Computed values

Na3Cu2SbO6 in C2/m, Bi substituting for Cu, 1 in 6 by DFT-r2SCAN (remark: not the ground state) -> calculated width of the largest electronic gap close to E$_{F}$ 0.898 eV, calculated HOMO-LUMO energy gap ΔE$_{HL}$ 0.000 eV
PtICl3 in C2/m by r2SCAN+rVV10 -> formation energy per atom -0.6 eV/atom
Pd$_{2}$In$_{3}$ in P$\bar{3}$m1, uniaxial [11$\bar{2}$0] strain of +1% by PET-OMat-S (machine-learned potential) -> strain energy E$_{s}$ 0.491 meV atom⁻¹, uniaxial stress σ (positive in tension) 0.765 GPa
SrPdGe in P21/c by DFT-r2SCAN -> number of electrons in occupied 4d states per Pd atom 9.4, occupied Pd 4d band centre relative to E$_{F}$ -3.48 eV, number of electrons in occupied 4s states per Ge atom 1.6, occupied Ge 4s band centre relative to E$_{F}$ -8.60 eV, number of electrons in occupied 4p states per Ge atom 3.3, occupied Ge 4p band centre relative to E$_{F}$ -2.51 eV
germanium dioxide (GeO$_{2}$) in Ama2 by HISS -> calculated width of the largest electronic gap close to E$_{F}$ 6.851 eV, calculated HOMO-LUMO energy gap ΔE$_{HL}$ 6.851 eV; vs experiment: GeO2 (rutile, P42/mnm): band gap 4.68 eV
Na$_{3}$TlCl$_{4}$ in Pm$\bar{3}$m by DFT-HSE06 -> calculated bandgap energy 2.7 eV
CaZn(CO$_{3}$)$_{2}$ in R$\bar{3}$ by DFT-r2SCAN -> Fröhlich polaron constant α of conduction electrons 4.27, conduction-band polaron binding energy 241 meV, electron polaron mass 3.1 m_e, hole polaron coupling constant (Froehlich alpha) 6.97, mean polar LO phonon energy 54 meV
La2O3 in R-3c, holes by r2SCAN + SOC -> S (300 K, doping 1e+18 cm⁻³) 739 uV/K, S (300 K, doping 1e+19 cm⁻³) 541 uV/K, S (300 K, doping 1e+20 cm⁻³) 345 uV/K, S (300 K, doping 1e+21 cm⁻³) 163 uV/K
La$_{4}$IrTe$_{3}$ in Cmmm by r2SCAN+rVV10 -> calculated E$_{gap}$ with SO coupling 0.00 eV
LaCoCuAl$_{5}$ in Imm2 by DFT-r2SCAN -> R at λ = 450 nm 58 %, R at λ = 550 nm 57 %, R at λ = 633 nm 54 %, R at λ = 650 nm 53 %
AGGS (AgGaGeS$_{4}$) in I$\bar{4}$, non-spin-polarized by DFT-r2SCAN -> shear modulus of elasticity 18.8 GPa, E-modulus 48.8 GPa
Hf3TaNb2C6 in C2/m, (010) surface, 14.4 Å film by BEEF-vdW -> DOS near E$_{F}$ (about ±0.2 eV) 0.318 states/eV per atom
glassy Si$_{26.3}$Ca$_{8.4}$Y$_{5.2}$O$_{42.7}$N$_{17.4}$ by r2SCAN+rVV10 (remark: a learned potential made the glass) -> minimum thermal conductivity κ$_{min}$ at 300 K from the Cahill model 1.2 W/m·K, high-temperature amorphous limit of thermal conductivity (Cahill–Pohl) 1.4 W/m·K, v$_{L}$ 6.51 km/s, shear wave velocity 3.60 km/s
Ac$_{4}$BiTe$_{3}$ in I4/mmm by r2SCAN+rVV10 -> volume 38 Å³ per atom
Al1 Bi2 Y6 in P-62m by r2SCAN+rVV10 -> density of states at the Fermi level 0.70 per eV per atom
iridium diphosphide (IrP$_{2}$) in P2$_{1}$/c, Ru-on-Ir substitution, sublattice concentration 1/12 by DFT-HSE06 -> calculated width of the largest electronic gap close to E$_{F}$ 1.172 eV, calculated HOMO-LUMO energy gap ΔE$_{HL}$ 0.000 eV; vs experiment: undoped IrP2 (arsenopyrite, P21/c): optical gap 1.0 eV (powder, 295 K, approximate, diffuse reflectance)
strontium gallate (SrGa$_{2}$O$_{4}$) in P2$_{1}$/c, interstitial H atom by DD-RSH-CAM -> charge-state transition level (1+/1-) referenced to the VBM 5.70 eV, charge-state transition level (1+/1-) under the CBM 1.24 eV
CrIr3Ru2 in Amm2, -1.5% uniaxial strain along [010], other dimensions held by vdW-DF-cx -> DOS near E$_{F}$ (about ±0.2 eV) 0.753 states/eV per atom
Ta2Ir2Al in P4/mbm by DFT-PBEsol -> DOS near E$_{F}$ (about ±0.2 eV) 0.487 states/eV per atom
HfO$_{2}$ with a crystalline Cu$_{3}$Pt metal gate, with 4.5 O/nm² at the interface by r2SCAN with HSE06 band edges (remark: a learned potential made the glass; doubtful) -> p-type barrier height 2.052 eV
La2YNi4Ga2 in C2/m by DFT-r2SCAN -> absorption cross section per unit volume of a small sphere in water from 400 to 700 nm 17 μm²/μm³, absorption cross section per unit volume of a small sphere in water from 700 to 1350 nm 5.6 μm²/μm³
K$_{3}$AmF$_{7}$ in Cm by DFT-r2SCAN -> magnitude of the Am spin magnetic moment with spin-orbit coupling 4.34 μ_B, spin contribution to the total magnetic moment with SOC 4.83 μB per formula unit
NiGa$_{2}$GeO$_{6}$ in C2/c, 300 K by r2SCAN+U -> κ$_{L}$ ∥ a (within one 100 nm grain) 7.1 W/m·K, phonon thermal conductivity in the b direction inside one 100 nm grain 8.7 W/m·K, intragrain lattice thermal conductivity along c for a grain size of 100 nm 12 W/m·K
Sr$_{2}$CoRhIn$_{4}$ in Amm2 by DFT-r2SCAN -> d ln M/d ln V 0.65, incompressibility K 45.3 GPa
zinc gallate (ZnGa$_{2}$O$_{4}$) in Imma, Mg-on-Ga substitution, 4a site at x = 0, y = 0, z = 0, growth conditions giving the lowest defect formation energy by r2SCAN with HSE06 band edges (remark: further charges may be stable) -> formation energy (charge 0, Fermi level at VBM) 1.65 eV, formation energy (charge -1, Fermi level at VBM) 2.41 eV
melt-quenched amorphous Fe-B-Si (16 at.% B and 10 at.% Si, balance Fe) by DFT-r2SCAN (remark: a learned potential made the glass) -> harmonic phonon specific heat at 500 K 0.513 J/g·K, harmonic phonon specific heat at 600 K 0.522 J/g·K
Cu$_{3}$AuS$_{2}$ in P1, mobile holes (h⁺) by HSE06 + SOC -> (S²σ/τ)_max at T = 300 K 3.7 ×10¹⁰ W/(m K² s), (S²σ/τ)_max at T = 600 K 11 ×10¹⁰ W/(m K² s), (S²σ/τ)_max at T = 900 K 25 ×10¹⁰ W/(m K² s)
trigonal Te(10$\bar{1}$0)/tetragonal AlInAs$_{2}$(001) [zincblende (100)] stack by r2SCAN+rVV10 -> work of separation 0.71 J/m^2, shortest nearest-neighbour distance across the interface 2.66 angstrom, interface dipole 0.21 eV
CuAu(101) on LaAlO3(10−10) (rhombohedral perovskite structure) by r2SCAN+rVV10 -> interlayer distance at the interface 2.12 angstrom
Sc$_{6}$C$_{2}$O in C2/m by DFT-r2SCAN -> Fermi-level DOS projected onto Sc 3d orbitals (per eV per Sc atom) 0.75, Fermi-level DOS projected onto C 2p orbitals (per eV per C atom) 0.049, Fermi-level DOS projected onto O 2p orbitals (per eV per O atom) 0.018
Ba2GaAl3S8 in Pm by DFT-r2SCAN -> mass density 3.13 g cm⁻³, energy above the lowest-energy combination of other phases 1 meV atom⁻¹, cohesive energy per atom 4.59 eV/atom
Mn$_{2}$CrSbO$_{6}$ in P2$_{1}$/c by r2SCAN+U -> number of electrons in occupied 3d states per Mn atom 5.2, band center ε_3d − E$_{VBM}$ of occupied Mn states -2.26 eV, number of electrons in occupied 3d states per Cr atom 4.1, band center ε_3d − E$_{VBM}$ of occupied Cr states -2.51 eV, number of electrons in occupied 5s states per Sb atom 0.7, band center ε_5s − E$_{VBM}$ of occupied Sb states -9.09 eV